DFT results

We ran r2SCAN meta-GGA on Co2BeB2 (space group P4/mbm) and found that its volume is 7.7 Å³ per atom.
When orthorhombic CuNb$_3$Rh$_4$ (space group No. 51) is calculated with r2SCAN meta-GGA, the optical reflectivity R at 450 nm is 58 %, the optical reflectivity R at 550 nm is 60 %, the optical reflectivity R at 633 nm is 62 % and the optical reflectivity R at 650 nm is 62 %.
We ran r²SCAN+rVV10 on LiPbSmCl6 (space group P-31c) and found that its Li-site V$_{zz}$ is -0.019 ×10²¹ V/m², its electric field gradient asymmetry η at the lithium nucleus is 0.00, its magnitude of C$_Q$(Li) is 0.018 MHz, its maximum lithium nuclear quadrupole resonance (NQR) frequency is 0.009 MHz, its Pb-site V$_{zz}$ is 0.126 ×10²¹ V/m² and its electric field gradient asymmetry η at the lead nucleus is 0.00.
When the orthorhombic IrGe(001)/CsCl-type HoHg(100) interface is calculated with r²SCAN+rVV10, the separation work is 3.97 J m-2, the closest atomic contact across the interface is 2.78 angstrom and the work function of IrGe minus that of HoHg is 1.34 eV.
We ran HSE06+SOC on electron carriers in monoclinic B$_{10}$Ba$_2$H$_2$Na$_2$O$_{19}$ (space group No. 5) and found that its S (600 K, doping 1e+18 cm⁻³) is -528 uV/K, its S (600 K, doping 1e+19 cm⁻³) is -331 uV/K, its S (600 K, doping 1e+20 cm⁻³) is -150 uV/K and its S (600 K, doping 1e+21 cm⁻³) is -36 uV/K.
We ran PBEsol+DMFT on tetragonal CoNi$_2$V (space group No. 123) and found that its largest local d moment surviving at long times in the paramagnet is 0.208 μ_B, its largest instantaneous d-shell magnetic moment is 1.876 μ_B and its quasiparticle mass enhancement is 1.397.
We ran r2SCAN meta-GGA on rhombohedral B$_2$O$_6$SrZr(01$\bar{1}$2) surface (space group No. 148) and found that its valence band maximum below the vacuum level is 7.50 eV.
We ran r2SCAN meta-GGA on LaCo6As2 (space group P4/mmm) and found that its magnetic moment per atom is 1.24 μB per atom.
We ran r2SCAN meta-GGA on rhombohedral lutetium carbodiimide (space group No. 155) and found that its elastic modulus c$_{11}$ is 91.7 GPa, its elastic modulus c$_{12}$ is 56.5 GPa, its elastic modulus c$_{13}$ is 85.9 GPa, its elastic modulus c$_{33}$ is 309 GPa, its elastic modulus c$_{44}$ is 28.8 GPa and its elastic modulus c$_{14}$ is -1.5 GPa.
When orthorhombic N$_2$RaV (space group No. 64) is calculated with r²SCAN shifted to the HSE06 gap, the zero-frequency electronic refractive index is 3.11, the optical dielectric constant is 9.65, the refractive index at a wavelength of 589 nm is 3.62, the static electronic birefringence is 0.693, the 589 nm birefringence is 2.212 and the photon energy hν at the 1 per micron onset of direct absorption is 1.35 eV.
We ran r2SCAN meta-GGA on schreibersite (triiron phosphide) and found that its magnetization is 1.79 T and its P(E$_F$) is -36 %. Experimentally, Fe3P (I-4) has a saturation magnetisation of 1.19 T (tetragonal, 293 K).
When monoclinic O$_4$SbSc (space group No. 14) is calculated with r2SCAN meta-GGA, the effective electron mass at 12° to the [101] direction is 0.44 m_e, the effective electron mass at 13° to the [10$\bar{1}$] direction is 0.49 m_e and the electron m* (∥ b) is 0.61 m_e.
When Ni3Si (space group Pm-3m) (at 300 K) is calculated with r2SCAN meta-GGA (remark: metallic, and in good metals electrons carry most of the heat; the lattice part leaves out scattering by electrons, so may be too high), the κ$_e$ (Wiedemann–Franz, 300 K) is 20 W/m·K, the κ$_{lat}$ is 12 W/m·K, the κ$_L$ (isotopically pure) is 12 W/m·K, the lattice thermal conductivity at a grain size of 100 nm is 8.4 W/m·K, the lattice contribution to the thermal diffusivity is 3.2 mm²/s, the C$_V$/V is 3.57 MJ/(m³ K) and the anharmonic linewidth/frequency (heat-capacity-weighted, %) is 2.0. Experimentally, Ni3Si (Pm-3m) has a thermal conductivity of 18.2 W/(m K) (293 K).
When a C interstitial (C$_{\mathrm{i}}$) in glassy Al–Hf–O (25 at.% Al, 12.5 at.% Hf and 62.5 at.% O) (site average) is calculated with HSE06 hybrid DFT (remark: this method missed its lab check; a learned potential made the glass; only 3 of 6 sites gave a value), the vertical trap level above the valence band edge for q = +2 → +3 is -0.28 eV and the E$_{CBM}$ − ε$_{vert}$(+2→+3) is 6.10 eV.
When tetragonal HfNiZn$_5$(112) surface (space group No. 123) (2 Zn termination above HfNiZn) is calculated with r2SCAN meta-GGA, the mean in-plane tensile surface stress is 0.4 N/m.
When trigonal NdO$_6$Pa$_2$ (space group No. 164) is calculated with r2SCAN meta-GGA, the volume is 13.8 Å³ per atom.